Computed values

Within DFT (PBEsol), W3V (Cmcm) is found to have a lowest optical phonon at the zone centre (negative if imaginary) of 124.6 cm⁻¹, an electron-phonon coupling constant λ of 0.181 and an electrons' mean free path at 300 K of 22.81 nm. Within r2SCAN meta-GGA, LiMnOsO6 (C2, monoclinic) is found to have a volume of 11.7 Å³/atom. CrSnF5 (Immm, orthorhombic) was studied in r2SCAN+U, where its electron density of states mass equals 4.8 m_e, its effective density of conduction states at 300 K equals 2.6e+20 per cm³, its distance to the next conduction band of its spin equals 0.40 eV, its hole mass equals 1.3 m_e, its hole density of states mass equals 2.7 m_e and its effective density of valence states at 300 K equals 1.1e+20 per cm³. Within r2SCAN meta-GGA, Fe3AlN4 (P-43m, cubic) is found to have a largest atomic moment of 3.35 μB, a magnetisation of 0.00 T and a lead of parallel spins over the best other order of -626 meV per magnetic atom. Within r2SCAN+rVV10, KCuZrTe3 (P21/m, monoclinic) is found to have a states at Fermi level with spin-orbit coupling of 0.02 per eV per atom. A neutral vacant Cd site (Va(Cd)) in ordered SrCd0.5Zn0.5OSe (P3m1, trigonal) (Cd-rich conditions) was studied in r2SCAN meta-GGA, where its change of net moment equals 0.0 μB. the (010) CrFeCoGe surface (Imm2, orthorhombic) (terminated by CrFeCoGe over CrFeCoGe) was studied in r2SCAN meta-GGA, where its moment within spheres of topmost atoms (Cr) equals 3.10 μB, its moment within spheres of topmost atoms (Fe) equals 2.66 μB and its moment within spheres of topmost atoms (Co) equals 1.41 μB. Sr3CaBr8 (I4/mmm) was studied in DFT (PBEsol), where its volume equals 31.6 Å³/atom. NH4Fe(HPO3)2 (P63mc, hexagonal) was studied in r2SCAN+U+rVV10, where its field gradient Vzz (N) equals -0.126 ×10²¹ V/m², its field gradient's asymmetry (N) equals 0.00, its quadrupole coupling size (N) equals 0.062 MHz, its highest NQR line (N) equals 0.047 MHz, its field gradient Vzz (Fe) equals 1.70 ×10²¹ V/m² and its field gradient's asymmetry (Fe) equals 0.00. Ba2BiUS6 (C2/m) was studied in r2SCAN+rVV10, where its quadrupole coupling size (Bi) equals 23.0 MHz and its highest NQR line (Bi) equals 3.72 MHz. KYbS2 (R-3m) was studied in HSE06 hybrid DFT, where its calculated band gap equals 2.23 eV. Within r2SCAN + spin-orbit coupling, MgOs3B4 (Cmcm, orthorhombic) (remark: The undoped crystal's own electrons and holes change the coefficient by 10 μV/K or more up to 10²¹ per cm³ at 300 K, up to 10²¹ at 600 K and up to 10²¹ at 900 K, and the second set's often at heavier doping and lower temperature too. Those values, of which some even have their sign reversed, hang on the overlap, and on giving electrons and holes the same relaxation time. r2SCAN can close a real gap. HSE06 gives these bands no gap) is found to have a undoped Seebeck coefficient (c, 600 K) of 0 μV/K. BiAsO4 (I41/amd) was studied in r2SCAN meta-GGA, where its mean Bader charge (Bi) equals 2.17 e, its mean Bader charge (As) equals 2.82 e and its mean Bader charge (O) equals -1.25 e. Ca2YAu3 (Cmmm, orthorhombic) was studied in r2SCAN meta-GGA, where its shear modulus equals 26.4 GPa, its Young's modulus equals 69.8 GPa, its Poisson ratio equals 0.32, its density equals 9.04 g/cm³, its hydrostatic bulk modulus equals 65.5 GPa and its universal anisotropy index equals 0.03. Within r2SCAN+U, iron metagermanate clinopyroxene (remark: without LO-TO splitting) is found to have a highest zone-center phonon frequency of 818 cm-1. Mn2CoGe (P4/mmm, tetragonal) (under biaxial strain of +3% in the (001) plane) was studied in MACE-MPA-0 (machine-learned potential), where its energy relative to the unstrained cell equals 8.075 meV/atom and its mean in-plane stress, positive in tension equals 3.247 GPa. Within r2SCAN meta-GGA, Al4BN4P (R3m, rhombohedral) is found to have a formation energy of -0.91 eV/atom. Within r2SCAN+U, CuNiCoO4 (C2/m) is found to have a formation energy of -0.99 eV/atom. Pd3PtB (Imma, orthorhombic) was studied in r2SCAN meta-GGA, where its volume equals 13.8 Å³/atom. Within r2SCAN meta-GGA, La3NiZn3 (Imm2, orthorhombic) is found to have an electrons per atom (filled shells, La 5d) of 2.6, a band centre from the Fermi level (filled shells, La 5d) of -1.68 eV, an electrons per atom (filled shells, La 4f) of 0.2, a band centre from the Fermi level (filled shells, La 4f) of -1.23 eV, an electrons per atom (filled shells, Ni 3d) of 8.9 and a band centre from the Fermi level (filled shells, Ni 3d) of -1.88 eV. a film of orthorhombic Y3Ge4(001) on tetragonal InGaSb2(100) [zincblende (110)] was studied in r2SCAN+rVV10 with HSE06 band edges (remark: this method failed a lab check: a barrier's change between two metals on one substrate), where its electron barrier equals 0.186 eV and its hole barrier equals -0.0738 eV. U2Sn2S7 (Imm2, orthorhombic) was studied in r2SCAN meta-GGA, where its volume equals 22.0 Å³/atom. Fe2V4O13 (iron tetrapolyvanadate) (P21/c, monoclinic) was studied in r2SCAN+U, where its log moment slope with log volume equals 0.02 and its hydrostatic bulk modulus equals 37.0 GPa. Within r2SCAN+rVV10 shifted to the HSE06 gap, Sr3BiI3 (Pm-3m, cubic) is found to have a refractive index at long wavelengths of 2.28, an electronic permittivity of 5.22, a refractive index at 589 nm of 2.67, an onset of direct absorption at 1 per μm of 1.86 eV, a calculated onset above band gap of 0.01 eV and an onset of direct absorption at 10 per μm of 2.38 eV. Mobile holes (h⁺) in double perovskite barium indium tantalate was studied in r2SCAN + spin-orbit coupling, where its highest power factor over relaxation time (300 K) equals 35 ×10¹⁰ W/(m K² s), its highest power factor over relaxation time (600 K) equals 62 ×10¹⁰ W/(m K² s) and its highest power factor over relaxation time (900 K) equals 75 ×10¹⁰ W/(m K² s). La5S4Br (R-3m) was studied in r2SCAN+rVV10, where its volume equals 25.8 Å³/atom. YTaN2 (R-3m, rhombohedral) was studied in r2SCAN meta-GGA, where its interband ε2 (3 eV) equals 2.3 and its interband ε2 (5 eV) equals 2.2. Within r2SCAN meta-GGA, GaAl2P2As (P3m1, trigonal) (0.5 GPa) is found to have a lattice constant a of 3.906 Å, a lattice constant c of 9.562 Å, a density of 3.424 g/cm³, a mean distance to the nearest neighbour of 2.375 Å, a shortest distance from P to its first shell of neighbours of 2.362 Å and a longest distance from P to its first shell of neighbours of 2.382 Å. a film of Ni(001) on TaN-ended TaN(11−21) (ε-TaN structure) was studied in r2SCAN+rVV10, where its work of separation equals 3.57 J/m², its work of adhesion (at most twice the metal's surface energy) equals 3.57 J/m², its contact angle equals 77 degrees and its spacing equals 1.82 Å. Within r2SCAN meta-GGA, LaPd6Cu6 (Immm, orthorhombic) is found to have a net magnetic moment of 0.00 μB/atom. Within r2SCAN meta-GGA, CaNi2Al3 (P6/mmm, hexagonal) is found to have a formation energy of -0.54 eV/atom. MnGa2O4 (C2/m) was studied in r2SCAN+U, where its calculated band gap equals 2.09 eV.